{"formula": "Cd3MgS3Te", "sg": "Cm, monoclinic", "xc": "HSE06", "unit cell volume [Å³]": 431.9, "number of formula units Z": 2}
{"formula": "GdGePt", "sg": "P-6m2, hexagonal", "xc": "r2SCAN", "unit-cell volume (Z = 2) [Å³]": 121.7, "volume per atom [Å³]": 20.29}
{"formula": "Al2BaPd3", "sg": "P6/mmm, hexagonal", "xc": "r2SCAN", "unit cell volume (Z = 1) [Å³]": 115.9}
{"formula": "SrCaHf2O6", "sg": "P4/mmm", "xc": "MACE-MPA-0 (machine-learned potential)", "conventional cell volume [Å³]": 140.0, "number of formula units Z": 1}
{"formula": "Ni3Pd5", "sg": "P4/mmm, tetragonal", "xc": "r2SCAN", "unit cell volume [Å³]": 107.7, "number of formula units Z": 1}
{"formula": "BPd2", "sg": "I4/mcm, tetragonal", "xc": "r2SCAN+rVV10", "volume of the conventional unit cell [Å³]": 139.4, "number of formula units Z": 4}
{"formula": "C4V3Zr", "sg": "Pmmm, orthorhombic", "xc": "HSE06", "unit-cell volume [Å³]": 77.87, "number of atoms in the cell": 8, "volume per atom [Å³]": 9.734}
{"formula": "Bi2CaMg2", "sg": "P-3m1, trigonal", "xc": "r2SCAN", "unit cell volume (Z = 1) [Å³]": 151.5}
{"formula": "Ta10MoW", "sg": "C2/m", "xc": "PET-MAD-S 1.6 (machine-learned potential)", "unit-cell volume [Å³]": 424.1, "number of formula units Z": 2}
{"formula": "P3ScY2", "sg": "P-3m1, trigonal", "xc": "r2SCAN", "unit cell volume [Å³]": 129.2, "number of formula units Z": 1}
{"formula": "EuIn2Ga8HfF36", "sg": "C2", "xc": "r2SCAN", "unit-cell volume [Å³]": 1249, "number of formula units Z": 2, "volume per atom [Å³]": 13.01}
{"formula": "CdGeHfMgO6", "sg": "R3, rhombohedral", "xc": "r2SCAN", "cell volume V (hexagonal axes) [Å³]": 330.7, "number of formula units Z": 3, "volume per atom [Å³]": 11.02}
{"formula": "AgAl5BaNi", "sg": "C2, monoclinic", "xc": "r2SCAN", "volume of the conventional unit cell (Z = 2) [Å³]": 311.0}
{"formula": "Na2Se2Sr", "sg": "P-3m1, trigonal", "xc": "r2SCAN", "cell volume V (5 atoms) [Å³]": 138.7, "volume per atom [Å³]": 27.73}
{"formula": "As2Sb2Se3Te3", "sg": "C2/m", "xc": "PBEsol", "cell volume V [Å³]": 552.0, "number of atoms in the cell": 20, "volume per atom [Å³]": 27.60}
{"formula": "Ag5Al", "sg": "Cmmm, orthorhombic", "xc": "PBEsol", "volume of the unit cell [Å³]": 196.5, "number of formula units Z": 2}
{"formula": "AsCs3O4", "sg": "Imm2, orthorhombic", "xc": "PBEsol", "cell volume [Å³]": 376.2, "number of atoms in the cell": 16}
{"formula": "K2AgInCl6", "sg": "Fm-3m", "xc": "LDA", "volume of the conventional unit cell [Å³]": 1028, "number of atoms in the cell": 40}
{"formula": "In3La", "sg": "Pm-3m, cubic", "xc": "HSE06", "volume of the conventional unit cell [Å³]": 108.3, "number of formula units Z": 1}
{"formula": "Ga4HfTi2", "sg": "Immm, orthorhombic", "xc": "r2SCAN", "cell volume V [Å³]": 229.4, "number of atoms in the cell": 14, "volume per atom [Å³]": 16.39}
{"formula": "BrH3O", "sg": "R3m, rhombohedral", "xc": "SevenNet-0+D3(BJ) (machine-learned potential)", "cell volume V (hexagonal axes, 15 atoms) [Å³]": 205.2}
{"formula": "Ag2GaScSe4", "sg": "I-4, tetragonal", "xc": "WC", "volume of the unit cell [Å³]": 409.0, "number of formula units Z": 2}
{"formula": "Al6Co3Ir3Ta4", "sg": "C2, monoclinic", "xc": "PBEsol", "unit cell volume [Å³]": 456.4, "number of atoms in the cell": 32}
{"formula": "Al4HfO10Ti", "sg": "Amm2, orthorhombic", "xc": "PBE0-1/3", "volume of the unit cell [Å³]": 335.1, "number of formula units Z": 2}
{"formula": "Ca3MnP3", "sg": "Imm2, orthorhombic", "xc": "r2SCAN", "cell volume [Å³]": 324.2, "number of formula units Z": 2}
{"formula": "CoLiSiTi", "sg": "F-43m, cubic", "xc": "r2SCAN", "unit cell volume (16 atoms) [Å³]": 185.3}
{"formula": "O2V(B)", "xc": "PET-OMat-S (machine-learned potential)", "volume of the conventional unit cell (Z = 8) [Å³]": 288.4}
{"formula": "CdHgTe2", "sg": "P3m1, trigonal", "xc": "PBEsol", "volume of the conventional unit cell (4 atoms) [Å³]": 136.9, "volume per atom [Å³]": 34.23}
{"formula": "WMo2Si6", "sg": "C222", "xc": "PET-OMAD-S+D3(BJ) (machine-learned potential)", "cell volume V [Å³]": 231.0, "number of atoms in the cell": 18}
{"formula": "Co2In2Si3", "sg": "P4/nmm, tetragonal", "xc": "r2SCAN", "cell volume V [Å³]": 1121, "number of formula units Z": 10}
{"formula": "Ta4Te10Zr", "sg": "R3m, rhombohedral", "xc": "r2SCAN+rVV10", "unit cell volume (hexagonal axes) [Å³]": 1261, "number of atoms in the cell": 45}
{"formula": "Zr2Ir2In", "sg": "P4/mbm", "xc": "r2SCAN", "unit-cell volume [Å³]": 189.7, "number of formula units Z": 2}